DFT results

Task: estimate the HSE06+D3 result for hexagonal WMo3Se8 (space group #187).
Answer: unit-cell volume 226.2 Å³, number of formula units Z 1 and volume per atom 18.85 Å³

Task: estimate the PBEsol result for MgSi (space group Cmcm).
Answer: unit-cell volume (8 atoms) 147.7 Å³

Task: estimate the rev-vdW-DF2 result for monoclinic LaThTeBr5 (space group #6).
Answer: unit-cell volume (Z = 1) 249.4 Å³

Q: What does PBE give for Si2CGe (space group P3m1)?
A: The unit-cell volume (Z = 1) is 62.22 Å³ and the volume per atom is 15.55 Å³.

Task: estimate the r2SCAN+rVV10 result for hexagonal Ti3AsTe3 (space group #176).
Answer: unit-cell volume 348.7 Å³, number of formula units Z 2 and volume per atom 24.91 Å³

Task: estimate the optB86b-vdW result for trigonal HfTeSe (space group #156).
Answer: unit-cell volume (6 atoms) 167.0 Å³

Task: estimate the PBE result for tetragonal CoBe2 (space group #139).
Answer: unit-cell volume (6 atoms) 50.70 Å³

Q: What does PET-OMAD-S (machine-learned potential) give for orthorhombic KSn2SiP3 (space group #26)?
A: The unit-cell volume (Z = 4) is 714.6 Å³.

Task: estimate the PET-OMAD-S (machine-learned potential) result for orthorhombic SnSiGe2 (space group #42).
Answer: unit-cell volume 418.9 Å³ and number of formula units Z 4

Q: What does r2SCAN+rVV10 give for monoclinic C8H3NOS2 (space group #14)?
A: The unit-cell volume (Z = 4) is 754.2 Å³.

Task: estimate the PET-OMat-S (machine-learned potential) result for rhombohedral Pb4SnSe5 (space group #166).
Answer: unit-cell volume (hexagonal axes) 887.4 Å³ and number of formula units Z 3

Task: estimate the rev-vdW-DF2 result for orthorhombic FeCoPBr (space group #25).
Answer: unit-cell volume 68.84 Å³ and number of atoms in the cell 4

Task: estimate the MACE-MPA-0 (machine-learned potential) result for orthorhombic PdNiGe2 (space group #26).
Answer: unit-cell volume (Z = 2) 120.5 Å³

Task: estimate the r2SCAN result for orthorhombic Zn3SSeTe (space group #44).
Answer: unit-cell volume 281.3 Å³ and number of atoms in the cell 12

Task: estimate the r2SCAN result for Hf2Pd4Au3 (space group C2/m).
Answer: unit-cell volume (Z = 2) 299.2 Å³ and volume per atom 16.62 Å³

Task: estimate the PBEsol result for hexagonal TaMoC2 (space group #187).
Answer: unit-cell volume (Z = 1) 42.91 Å³